First-principles data

tetragonal Al$_{2}$Ba$_{4}$NaB$_{8}$O$_{18}$Cl$_{3}$ (P4$_{2}$nm, tetragonal) by r²SCAN → quadrupole coupling size (Ba) 53.2 MHz, highest NQR line (Ba) 30.1 MHz, field gradient Vzz (Al) -0.53 ×10²¹ V/m², field gradient's asymmetry (Al) 0.71, quadrupole coupling size (Al) 1.90 MHz, highest NQR line (Al) 0.526 MHz
triclinic C$_{9}$H$_{10}$ClN$_{3}$O$_{5}$Ru (P-1, triclinic) by r2SCAN+rVV10 → quadrupole coupling size (Cl) 27.7 MHz, highest NQR line (Cl) 13.8 MHz